Calculated properties

Compound	Symmetry	Functional	Magnetic moment [μB per formula unit]
Fe₁₃Mn₃	Amm2	r²SCAN	36.69
Ca₃Ga₃O₁₄SbSi₂	P321	r²SCAN	0.00
Ca2InPb	Fm-3m	r²SCAN	0.00
Li2PtH2	I4/mmm	r²SCAN	0.00
B₂Hf₃Ir₅	P4/mbm	PBE	0.00
CrHg₃O₆	P1̄	r2SCAN+rVV10	0.00
AuZn₄	I4/m	r²SCAN	0.00
LaRhSi	P2₁3	r2SCAN+rVV10	0.00